[r²SCAN] tetragonal Fe4Al2GeSi (space group P4/mmm, no. 123): cell volume V = 88.08 Å³, number of formula units Z = 1